r2SCAN run on N6Ti5Zn (C2/m, No. 12) finished: ρ = 5.64 g/cc, decomposition energy ΔE_d (compound minus competing phases) = 56 meV/atom, cohesive energy = 6.08 eV atom⁻¹, electronic DOS g(E_F) = 0.36 per eV per atom
HSE06 run on CCe3Cl5 (C2/c, No. 15) finished: theoretical smallest valence-to-conduction band separation at the same k-point = 3.29 eV
r2SCAN+U run on Ni2O6SrTe (R3, No. 146), T = 300 K finished: ω at 50% κ_ph accumulation = 57 cm⁻¹, ω at 90% κ_ph accumulation = 131 cm⁻¹
PBE0 run on baddeleyite-type HfO2, Si_Hf–Y_Hf center (remark: the host may rearrange around Si_Hf–Y_Hf(+1)) finished: binding energy ((Si_Hf-Y_Hf)^1+ formed from Si_Hf^1+ + Y_Hf^0, energy released on pairing) = 0.61 eV
vdW-DF2 run on GePd7Si6 (P4/mmm, No. 123) (remark: doubtful: it includes the strain energy of another functional's geometry) finished: ΔE_f = 0.16 eV atom⁻¹
PBEsol run on Fe4MnNi5(110) (P4/m, No. 83), t_film = 15.6 Å finished: density of states within about 0.2 eV of the Fermi energy = 0.960 states/eV per atom, spin polarization near E_F = -14.77 %, largest on-site spin moment = 3.086 Bohr magnetons
r2SCAN run on YbCu4Ga8 (I4/mmm) finished: absorptive part of the interband relative permittivity at 3 eV = 17, absorptive part of the interband relative permittivity at 5 eV = 6.5
r2SCAN run on CoNiSb6 (C2/m, No. 12) finished: V/N = 23.7 Å³/atom
LDA run on BeNaAgSiSe4 (I-4) (remark: doubtful) finished: hole effective mass m_h* harmonically averaged over directions = 1.089 m_0
r2SCAN run on H as an interstitial at the interface of Al(001) on Si(001), 1.69×10¹⁴ per cm² (remark: an idealized interface; this method failed its lab check) finished: change in n-type Schottky barrier height (doped − undoped) = 0.00 eV
PET-OMAD-S (machine-learned potential) run on C3GeSi8 (P3m1, No. 156) finished: lowest optical phonon frequency at Γ (imaginary shown as negative) = 63.42 cm⁻¹
r2SCAN run on Sr2SnO2Se2 (C2/m) finished: EFG tensor eigenvalue V_zz for O = 9.75 ×10²¹ V/m², (V_xx − V_yy)/V_zz at the O site = 0.06, magnitude of C_Q(O) = 6.03 MHz, highest pure quadrupole resonance frequency of oxygen = 1.81 MHz, EFG tensor eigenvalue V_zz for Se = -16.6 ×10²¹ V/m², (V_xx − V_yy)/V_zz at the Se site = 0.28
r2SCAN run on Ca2Ga2Rh5Sn (P4/mbm, No. 127) finished: 4d-projected electron count per Rh site in the occupied bands = 8.6, Rh 4d-band center vs. E_F (occupied states) = -2.26 eV, 4s-projected electron count per Ga site in the occupied bands = 1.2, Ga 4s-band center vs. E_F (occupied states) = -7.26 eV, 4p-projected electron count per Ga site in the occupied bands = 2.2, Ga 4p-band center vs. E_F (occupied states) = -3.31 eV
r2SCAN+U+rVV10 run on Tl2GaCrCl6 (P-1) finished: hole eff. mass (11° from a) = 0.37 m_0, m_h* (17° from b*) = 0.43 m_0, m* of holes at 7° from the normal to (001) = 0.52 m_0
r2SCAN+rVV10 run on Pt0.95Mo0.05Se2 (P-3m1, No. 164), random substitutional alloy finished: heat of mixing = 10.6 meV/atom, ΔH_mix/[x(1 − x)] = 0.666 eV per shared site, spin magnetisation per atom = 0.05 μ_B/atom, ρ = 9.16 g/cc, relative volume deviation from Vegard's law = -0.7 %
r2SCAN run on PbFCl-type ClFSr, T = 600 K finished: lattice thermal conductivity = 1.6 W/mK, isotopically pure lattice thermal conductivity = 1.6 W/mK, lattice thermal conductivity at a grain size of 100 nm = 1.4 W/mK, lattice thermal diffusivity α_L = 0.79 mm²/s, constant-volume heat capacity = 2.06 MJ/(m³ K), heat-capacity-weighted relative anharmonic linewidth (% of phonon frequency) = 5.5